DFT results

- ordered CuAlTe0.5S1.5(11-1) surface [C2], CuAlTeS-terminated, with Al beneath, from the bulk band edges: r²SCAN CBM depth below vacuum 3.76 eV
- RuNiSrO6(001) surface [C2], terminated by half a plane of Sr, with 3 O beneath, from the bulk band edges: HSE CBM depth below vacuum 3.02 eV
- Pt4S3Se5, sheet: BEEF-vdW (remark: doubtful) CBM depth below vacuum 4.43 eV
- HfLi2Cl6 [R-3], 2D form, 1 ML: HSE06+D3 CBM depth below vacuum 3.40 eV
- BiSbSeTe2, sheet: r²SCAN (remark: doubtful) CBM depth below vacuum 4.41 eV
- MoZnTeO6(001) surface [P21212], terminated by 2 O, with Mo beneath, from the bulk band edges: r²SCAN+rVV10 CBM depth below vacuum 4.89 eV
- ordered Sr0.5Ca1.5Sn(011) surface [Pmc21], Ca-terminated, with Sn and Ca beneath, from the bulk band edges: r²SCAN CBM depth below vacuum 2.43 eV
- CuBSeS(20-1) surface [Cc], CuS-terminated, with B beneath, from the bulk band edges: HSE CBM depth below vacuum 3.15 eV
- CdS(11-20) surface [R3m], 6.2 Å thick film: r²SCAN CBM depth below vacuum 3.90 eV; vs measured: CdS (P63mc): surface electron affinity = 4.5 eV (approximate value)
- LiYPo2 [R-3m], (11-20) surface, 13.1 Å film: HSE12 CBM depth below vacuum 3.27 eV
- Nb3In2F9(001) surface [C2/m], terminated by 2 In, with 5 F beneath, from the bulk band edges: r²SCAN CBM depth below vacuum 2.67 eV
- SrRhTeO6 [P312], (10-10) surface, ending in half a plane of SrO2 over Rh, from the bulk band edges: HSE CBM depth below vacuum 4.40 eV
- Zn4OS3(110) surface [P-43m], Zn-terminated, with 2 S beneath, from the bulk band edges: HSE CBM depth below vacuum 4.77 eV
- BaHfV2O8 [P-3m1], (10-12) surface, ending in O over O, from the bulk band edges: HSE CBM depth below vacuum 3.74 eV
- Sr3La4O9 [Cc], (201) surface, ending in SrO over Sr, from the bulk band edges: HSE CBM depth below vacuum -1.38 eV
- Sr3SiO5(001) surface [P4/ncc], terminated by half a plane of Sr, with O beneath, from the bulk band edges: HSE CBM depth below vacuum -2.74 eV
- Al3Ba3P5(0001) surface [R-3c], terminated by 3 Ba, with 3 P beneath, from the bulk band edges: r²SCAN+rVV10 CBM depth below vacuum 1.90 eV
- MgCu2SiTe4(110) surface [I-42m], terminated by half a plane of Cu, with Te beneath, from the bulk band edges: HSE CBM depth below vacuum 4.10 eV
- Ba2La2Se5 [Cmce], (100) surface, ending in Ba over 2 Se, from the bulk band edges: HSE CBM depth below vacuum 1.02 eV
- InAgP2Se6 [P-31c], 2D form, 4-layer: HISS CBM depth below vacuum 4.40 eV
- ordered SnSe1.5S0.5(100) surface [P-1], terminated by 3 Se, with S beneath, from the bulk band edges: HSE CBM depth below vacuum 5.47 eV
- Th2S3-type Ti2O3(001) surface, TiO-terminated, with O beneath, from the bulk band edges: r²SCAN+U CBM depth below vacuum 2.89 eV
- AlNaF4(001) surface [Cmcm], terminated by half a plane of F, with NaAlF beneath, from the bulk band edges: r²SCAN CBM depth below vacuum 2.06 eV
- Mn3Na2Cl8(0001) surface [R-3m], Na-terminated, with 4 Cl beneath, from the bulk band edges: HSE CBM depth below vacuum 1.08 eV
- Cu2Ga2Se3S [C2], (110) surface, ending in Cu over Se, from the bulk band edges: r²SCAN CBM depth below vacuum 4.32 eV
- CoPS(100) surface [Pmn21], 13.4 Å thick film: HISS CBM depth below vacuum 4.62 eV
- Bi2MgBa2(100) surface [Cmc21], Bi2MgBa2-terminated, with Bi2MgBa2 beneath, from the bulk band edges: HSE CBM depth below vacuum 2.79 eV
- ordered Mg0.25Cd0.75Te(110) surface [I-42m], MgCdTe2-terminated, with Cd2Te2 beneath, from the bulk band edges: r²SCAN+rVV10 CBM depth below vacuum 4.02 eV
- ordered Ge0.125Si0.875O2(01-11) surface [P3121], terminated by 3 O, with O beneath, from the bulk band edges: HSE CBM depth below vacuum 1.91 eV
- olivine-type Mg2GeS4(100) surface, Mg-terminated, with 2 S beneath, from the bulk band edges: HSE CBM depth below vacuum 4.14 eV
- sulvanite-type TaCu3Te4(100) surface, terminated by half a plane of Cu, with 2 Te beneath, from the bulk band edges: HSE CBM depth below vacuum 3.03 eV
- K2NiF4-type ZrBa2O4(101) surface, terminated by half a plane of O, with Ba beneath, from the bulk band edges: HSE CBM depth below vacuum 0.38 eV